We ran r²SCAN on Co2Rh3 [P-3m1] and found that its unit-cell volume (5 atoms) is 64.40 Å³.
When MgAt$_{2}$ [#137] is calculated with rVV10, the volume of the unit cell is 259.3 Å³ and the number of formula units Z is 2.
We ran AM05 on rutile-type calcium bromide and found that its unit-cell volume is 203.6 Å³ and its number of atoms in the cell is 6.
When Lu$_{2}$Pd$_{2}$O$_{7}$ [#227] is calculated with r²SCAN, the conventional cell volume (Z = 8) is 1010 Å³.
When rock-salt cesium fluoride is calculated with PBEsol, the conventional cell volume (8 atoms) is 211.8 Å³.
We ran r²SCAN+rVV10 on greenockite (cadmium sulphide) and found that its volume of the unit cell (4 atoms) is 100.2 Å³.
We ran r²SCAN+rVV10 on Cs$_{3}$CaSnCl$_{7}$ [#107] and found that its unit cell volume (24 atoms) is 825.1 Å³.
When BaBi2S4 [R-3m] is calculated with LDA, the volume of the unit cell (hexagonal axes, Z = 3) is 552.1 Å³.
When MoSiC$_{2}$ [#156] is calculated with PBEsol, the unit cell volume (8 atoms) is 90.83 Å³ and the volume per atom is 11.35 Å³.
We ran HSE06 on BaSrCo$_{3}$O$_{5}$ [#38] (remark: doubtful: the cell isn't fully relaxed) and found that its conventional cell volume is 283.1 Å³ and its number of atoms in the cell is 20.
We ran PET-MAD-S 1.6 (machine-learned potential) on TiZr$_{2}$N [#71] and found that its conventional cell volume is 136.6 Å³, its number of atoms in the cell is 8 and its volume per atom is 17.07 Å³.
We ran vdW-DF on La$_{2}$ScAu [#99] and found that its unit cell volume (Z = 1) is 118.3 Å³.